Computed values

According to r2SCAN+rVV10, Lu2IrH2 in I4/mmm, tetragonal has a total magnetic moment per formula unit of 0.00 μB.

According to WC, BaSrCoNiO5 in Pmmm, orthorhombic (remark: another spin order may be lower) has a total magnetic moment of 4.20 μB per formula unit.

At the HSE06+D3 level, ZrPoTe2Cl6 in P2, monoclinic shows a magnetic moment per formula unit of 0.00 μB.

At the r2SCAN level, Zr2W3C5 in P63/mmc, hexagonal shows a total magnetic moment of 0.00 μB/formula unit.

According to PBE, LiVMoO6 in Immm, orthorhombic has a magnetic moment of 0.00 μB/formula unit.

At the r2SCAN level, moncheite (PtTe2) shows a total magnetic moment per formula unit of 0.00 μB.

According to r2SCAN, CaCoH4 in Cmcm, orthorhombic has a magnetic moment of 1.00 μB per formula unit.

At the r2SCAN level, Fe7O8 in R3m, rhombohedral (remark: the magnetic order is undecided) shows a net moment of 0.00 μB/formula unit.

At the PBE level, CsLaAlAsTe2 in Cmcm, orthorhombic shows a total magnetic moment of 0.00 μB/formula unit.

At the HSE06 level, YOsO4 in Pc, monoclinic shows a magnetic moment of 0.00 μB per formula unit.

At the r2SCAN level, Rb3In2Sb3 in Cmcm, orthorhombic shows a magnetic moment per formula unit of 0.00 μB.

According to HSE06+D3, zincblende ScP has a magnetic moment per formula unit of 0.00 μB.

According to r2SCAN+D4, mullite-type Bi2Fe4O9 (remark: in its own antiferromagnetic order) has a total moment μ_tot of 0.00 μB per formula unit.

At the r2SCAN level, Y10Mg11Ga12O44 in P-1, triclinic shows a total moment μ_tot of 0.00 μB per formula unit.

At the r2SCAN level, Na4CuPdF8 in P-1 (remark: another spin order may be lower) shows a total magnetic moment of 1.00 μB per formula unit.

According to r2SCAN+U, RbGdW2O8 in C2/c, monoclinic (remark: the magnetic order is undecided) has a total spin moment of 0.00 μB per formula unit.

According to r2SCAN+rVV10, Sc2Te3 in Fddd, orthorhombic has a total moment μ_tot of 0.00 μB per formula unit.

According to PBEsol, DyLuNi2Ga4 in Amm2 (remark: not the ground state) has a net magnetic moment of 4.92 μB per formula unit.

According to r2SCAN, Cs2BaGe4 in P3m1, trigonal has a magnetic moment per formula unit of 0.00 μB.

According to r2SCAN, CaYNiGa3 in Pmmn, orthorhombic has a total spin moment per formula unit of 0.00 μB.

According to r2SCAN, Mn8Rh in I4/mmm, tetragonal has a total magnetic moment of 0.02 μB per formula unit.

According to r2SCAN+rVV10, MnN in F-43m, cubic has a total magnetic moment per formula unit of 0.00 μB.

According to r2SCAN+rVV10, Rb3TaTe4 in Pnma, orthorhombic has a net moment of 0.00 μB/formula unit.

At the r2SCAN level, FeCo2Ni in P-6m2 (remark: another spin order may be lower) shows a total magnetic moment per formula unit of 6.94 μB.

At the LAK level, Be13Al2Si13P28 in P1 shows a total spin moment of 0.00 μB/formula unit.

According to r2SCAN, FeNi4Zn5 in P4/mmm has a total magnetic moment per formula unit of 0.00 μB.

According to r2SCAN, Na3Ni2OsO6 in C2/m (remark: the magnetic order is undecided) has a total magnetic moment of 0.00 μB per formula unit.

According to LDA, Cs2ZnSiO4 in I-4 has a total spin moment per formula unit of 0.00 μB.

According to r2SCAN, ScZrGeTe in R3m, rhombohedral has a net moment per formula unit of 0.00 μB.

At the r2SCAN level, YCoSi in Pnma shows a magnetic moment per formula unit of 0.00 μB.

According to r2SCAN, Mn5Sb3O14 in P31m (remark: another spin order may be lower) has a total magnetic moment per formula unit of 15.99 μB.

According to r2SCAN+rVV10, Na14AuCd in P4/mmm, tetragonal has a total magnetic moment per formula unit of 0.00 μB.